Calculated properties

r2SCAN+rVV10 gives amorphous hafnium tellurium oxide (Hf0.7Te0.3O2) (remark: a learned potential made the glass) a harmonic phonon specific heat at 500 K of 0.344 kJ/(kg K) and a harmonic phonon specific heat at 600 K of 0.355 kJ/(kg K).
DFT (r2SCAN) gives amorphous Fe–Ni–Nb (63 at.% Fe, 23 at.% Ni and 14 at.% Nb) (remark: a learned potential made the glass; some cells are partly ordered) a harmonic phonon specific heat at 100 K of 0.229 kJ/(kg K), a harmonic phonon specific heat at 150 K of 0.305 kJ/(kg K), a harmonic phonon specific heat at 200 K of 0.342 kJ/(kg K), a harmonic phonon specific heat at 250 K of 0.363 kJ/(kg K), a harmonic phonon specific heat at 300 K of 0.374 kJ/(kg K) and a harmonic phonon specific heat at 400 K of 0.387 kJ/(kg K).
r2SCAN+rVV10 predicts that amorphous Si-Ca-B-O-N (cation ratio Si:Ca:B = 68:20:12, N/(N+O) = 0.6) (remark: a learned potential made the glass) has a harmonic phonon specific heat at 500 K of 0.950 kJ/(kg K) and a harmonic phonon specific heat at 600 K of 1.01 kJ/(kg K).
r2SCAN+rVV10 gives amorphous SiAlZrOx (Si:Al:Zr = 50:29:21) (remark: a learned potential made the glass) a harmonic phonon specific heat at 500 K of 0.824 kJ/(kg K) and a harmonic phonon specific heat at 600 K of 0.870 kJ/(kg K).
r2SCAN+rVV10 predicts that amorphous Ge–Te–Se (5 at.% Ge, 75 at.% Te and 20 at.% Se) (remark: a learned potential made the glass) has a harmonic phonon specific heat at 500 K of 0.214 kJ/(kg K) and a harmonic phonon specific heat at 600 K of 0.215 kJ/(kg K).
r2SCAN+rVV10 gives amorphous Ag–P–Te–Se (13 at.% Ag, 9 at.% P, 73 at.% Te and 5 at.% Se) (remark: a learned potential made the glass) a harmonic phonon specific heat at 500 K of 0.217 kJ/(kg K) and a harmonic phonon specific heat at 600 K of 0.217 kJ/(kg K).
r2SCAN+rVV10 predicts that amorphous SiCaZrBOx (Si:Ca:Zr:B = 55:20:17:8) (remark: a learned potential made the glass) has a harmonic phonon specific heat at 100 K of 0.254 kJ/(kg K), a harmonic phonon specific heat at 150 K of 0.389 kJ/(kg K), a harmonic phonon specific heat at 200 K of 0.497 kJ/(kg K), a harmonic phonon specific heat at 250 K of 0.584 kJ/(kg K), a harmonic phonon specific heat at 300 K of 0.654 kJ/(kg K) and a harmonic phonon specific heat at 400 K of 0.758 kJ/(kg K).
r2SCAN+rVV10 gives amorphous B-Si-O-N (cation ratio B:Si = 53:47, N/(N+O) = 0.32) (remark: a learned potential made the glass; the cells have voids) a harmonic phonon specific heat at 500 K of 1.09 kJ/(kg K) and a harmonic phonon specific heat at 600 K of 1.18 kJ/(kg K).
r2SCAN+rVV10 predicts that amorphous Sn-Si-O (cation ratio Sn:Si = 79:21) (remark: a learned potential made the glass) has a harmonic phonon specific heat at 100 K of 0.165 kJ/(kg K), a harmonic phonon specific heat at 150 K of 0.249 kJ/(kg K), a harmonic phonon specific heat at 200 K of 0.316 kJ/(kg K), a harmonic phonon specific heat at 250 K of 0.368 kJ/(kg K), a harmonic phonon specific heat at 300 K of 0.408 kJ/(kg K) and a harmonic phonon specific heat at 400 K of 0.461 kJ/(kg K).
r2SCAN+rVV10 predicts that amorphous Al-Si-O-N (cation ratio Al:Si = 89:11, N/(N+O) = 0.5) (remark: a learned potential made the glass) has a harmonic phonon specific heat at 500 K of 1.00 kJ/(kg K) and a harmonic phonon specific heat at 600 K of 1.06 kJ/(kg K).
r2SCAN+rVV10 gives amorphous HfSiO (atomic ratio Hf:Si:O = 16.7:16.7:66.7) (remark: a learned potential made the glass) a harmonic phonon specific heat at 500 K of 0.462 kJ/(kg K) and a harmonic phonon specific heat at 600 K of 0.485 kJ/(kg K).
r2SCAN+rVV10 gives amorphous BSiBaOx (B:Si:Ba = 63:20:17) (remark: a learned potential made the glass) a harmonic phonon specific heat at 100 K of 0.251 kJ/(kg K), a harmonic phonon specific heat at 150 K of 0.354 kJ/(kg K), a harmonic phonon specific heat at 200 K of 0.444 kJ/(kg K), a harmonic phonon specific heat at 250 K of 0.524 kJ/(kg K), a harmonic phonon specific heat at 300 K of 0.593 kJ/(kg K) and a harmonic phonon specific heat at 400 K of 0.705 kJ/(kg K).
DFT (r2SCAN) gives amorphous ZrCu (atomic ratio Zr:Cu = 80:20) (remark: a learned potential made the glass) a harmonic phonon specific heat at 100 K of 0.213 kJ/(kg K), a harmonic phonon specific heat at 150 K of 0.251 kJ/(kg K), a harmonic phonon specific heat at 200 K of 0.267 kJ/(kg K), a harmonic phonon specific heat at 250 K of 0.275 kJ/(kg K), a harmonic phonon specific heat at 300 K of 0.280 kJ/(kg K) and a harmonic phonon specific heat at 400 K of 0.285 kJ/(kg K).
r2SCAN+rVV10 gives amorphous BN (atomic ratio B:N = 60:40, mass density 2.316 g cm⁻³) (remark: a learned potential made the glass) a harmonic phonon specific heat at 100 K of 0.168 kJ/(kg K), a harmonic phonon specific heat at 150 K of 0.351 kJ/(kg K), a harmonic phonon specific heat at 200 K of 0.548 kJ/(kg K), a harmonic phonon specific heat at 250 K of 0.737 kJ/(kg K), a harmonic phonon specific heat at 300 K of 0.911 kJ/(kg K) and a harmonic phonon specific heat at 400 K of 1.20 kJ/(kg K).
r2SCAN+rVV10 gives amorphous Ge23As17Se60 (remark: a learned potential made the glass) a harmonic phonon specific heat at 100 K of 0.219 kJ/(kg K), a harmonic phonon specific heat at 150 K of 0.264 kJ/(kg K), a harmonic phonon specific heat at 200 K of 0.287 kJ/(kg K), a harmonic phonon specific heat at 250 K of 0.299 kJ/(kg K), a harmonic phonon specific heat at 300 K of 0.306 kJ/(kg K) and a harmonic phonon specific heat at 400 K of 0.314 kJ/(kg K).
r2SCAN+rVV10 gives amorphous indium hafnium oxide (Hf/(In+Hf) = 0.2) (remark: a learned potential made the glass) a harmonic phonon specific heat at 500 K of 0.385 kJ/(kg K) and a harmonic phonon specific heat at 600 K of 0.396 kJ/(kg K).
r2SCAN+rVV10 gives amorphous LaZrTaOx (La:Zr:Ta = 53:40:7) (remark: a learned potential made the glass) a harmonic phonon specific heat at 100 K of 0.169 kJ/(kg K), a harmonic phonon specific heat at 150 K of 0.247 kJ/(kg K), a harmonic phonon specific heat at 200 K of 0.303 kJ/(kg K), a harmonic phonon specific heat at 250 K of 0.342 kJ/(kg K), a harmonic phonon specific heat at 300 K of 0.369 kJ/(kg K) and a harmonic phonon specific heat at 400 K of 0.402 kJ/(kg K).
r2SCAN+rVV10 predicts that amorphous In37Mg27Sn19W17 oxide (remark: a learned potential made the glass) has a harmonic phonon specific heat at 500 K of 0.463 kJ/(kg K) and a harmonic phonon specific heat at 600 K of 0.479 kJ/(kg K).
r2SCAN+rVV10 gives amorphous HfLaSiOx (Hf:La:Si = 60:30:10) (remark: a learned potential made the glass) a harmonic phonon specific heat at 500 K of 0.351 kJ/(kg K) and a harmonic phonon specific heat at 600 K of 0.362 kJ/(kg K).
r2SCAN+rVV10 gives amorphous HfScZrSiOx (Hf:Sc:Zr:Si = 59:17:15:9) (remark: a learned potential made the glass) a harmonic phonon specific heat at 500 K of 0.402 kJ/(kg K) and a harmonic phonon specific heat at 600 K of 0.417 kJ/(kg K).
r2SCAN+rVV10 predicts that amorphous SiLiBOx (Si:Li:B = 61:25:14) (remark: a learned potential made the glass) has a harmonic phonon specific heat at 100 K of 0.300 kJ/(kg K), a harmonic phonon specific heat at 150 K of 0.473 kJ/(kg K), a harmonic phonon specific heat at 200 K of 0.620 kJ/(kg K), a harmonic phonon specific heat at 250 K of 0.742 kJ/(kg K), a harmonic phonon specific heat at 300 K of 0.844 kJ/(kg K) and a harmonic phonon specific heat at 400 K of 0.999 kJ/(kg K).
r2SCAN+rVV10 gives amorphous As50Ga17Te33 (remark: a learned potential made the glass) a harmonic phonon specific heat at 500 K of 0.269 kJ/(kg K) and a harmonic phonon specific heat at 600 K of 0.270 kJ/(kg K).
r2SCAN+rVV10 gives amorphous Al69Ge14Si9B8 oxide (remark: a learned potential made the glass) a harmonic phonon specific heat at 500 K of 0.923 kJ/(kg K) and a harmonic phonon specific heat at 600 K of 0.975 kJ/(kg K).
DFT (r2SCAN) predicts that amorphous Fe–Ta (89 at.% Fe and 11 at.% Ta) (remark: a learned potential made the glass; some cells are partly ordered) has a harmonic phonon specific heat at 500 K of 0.345 kJ/(kg K) and a harmonic phonon specific heat at 600 K of 0.348 kJ/(kg K).
DFT (r2SCAN) gives amorphous Ni–Hf–P (45 at.% Ni, 31 at.% Hf and 24 at.% P) (remark: a learned potential made the glass) a harmonic phonon specific heat at 100 K of 0.161 kJ/(kg K), a harmonic phonon specific heat at 150 K of 0.207 kJ/(kg K), a harmonic phonon specific heat at 200 K of 0.233 kJ/(kg K), a harmonic phonon specific heat at 250 K of 0.247 kJ/(kg K), a harmonic phonon specific heat at 300 K of 0.256 kJ/(kg K) and a harmonic phonon specific heat at 400 K of 0.266 kJ/(kg K).
r2SCAN+rVV10 predicts that amorphous TaHfZrSiOx (Ta:Hf:Zr:Si = 59:18:18:5) (remark: a learned potential made the glass) has a harmonic phonon specific heat at 100 K of 0.133 kJ/(kg K), a harmonic phonon specific heat at 150 K of 0.197 kJ/(kg K), a harmonic phonon specific heat at 200 K of 0.247 kJ/(kg K), a harmonic phonon specific heat at 250 K of 0.284 kJ/(kg K), a harmonic phonon specific heat at 300 K of 0.313 kJ/(kg K) and a harmonic phonon specific heat at 400 K of 0.351 kJ/(kg K).
r2SCAN+rVV10 predicts that amorphous Si68H32 at 1.842 g/cm³ (remark: a learned potential made the glass; the alloy has partly unmixed) has a harmonic phonon specific heat at 500 K of 1.03 kJ/(kg K) and a harmonic phonon specific heat at 600 K of 1.08 kJ/(kg K).
r2SCAN+rVV10 predicts that amorphous TiAlHfOx (Ti:Al:Hf = 40:33:27) (remark: a learned potential made the glass) has a harmonic phonon specific heat at 500 K of 0.579 kJ/(kg K) and a harmonic phonon specific heat at 600 K of 0.603 kJ/(kg K).
r2SCAN+rVV10 predicts that amorphous Y2O3-Al2O3-SiO2 (24 mol% Y2O3 and 21 mol% Al2O3, balance SiO2) (remark: a learned potential made the glass) has a harmonic phonon specific heat at 100 K of 0.224 kJ/(kg K), a harmonic phonon specific heat at 150 K of 0.349 kJ/(kg K), a harmonic phonon specific heat at 200 K of 0.450 kJ/(kg K), a harmonic phonon specific heat at 250 K of 0.532 kJ/(kg K), a harmonic phonon specific heat at 300 K of 0.596 kJ/(kg K) and a harmonic phonon specific heat at 400 K of 0.688 kJ/(kg K).
r2SCAN+rVV10 gives amorphous Hf-Si-Al-O-N (cation ratio Hf:Si:Al = 54:25:21, N/(N+O) = 0.3) (remark: a learned potential made the glass) a harmonic phonon specific heat at 100 K of 0.127 kJ/(kg K), a harmonic phonon specific heat at 150 K of 0.196 kJ/(kg K), a harmonic phonon specific heat at 200 K of 0.254 kJ/(kg K), a harmonic phonon specific heat at 250 K of 0.300 kJ/(kg K), a harmonic phonon specific heat at 300 K of 0.336 kJ/(kg K) and a harmonic phonon specific heat at 400 K of 0.386 kJ/(kg K).
DFT (r2SCAN) predicts that amorphous Co78Fe11Zr11 (remark: a learned potential made the glass) has a harmonic phonon specific heat at 500 K of 0.390 kJ/(kg K) and a harmonic phonon specific heat at 600 K of 0.393 kJ/(kg K).
r2SCAN+rVV10 gives amorphous HfLaTiOx (Hf:La:Ti = 51:37:12) (remark: a learned potential made the glass) a harmonic phonon specific heat at 500 K of 0.360 kJ/(kg K) and a harmonic phonon specific heat at 600 K of 0.370 kJ/(kg K).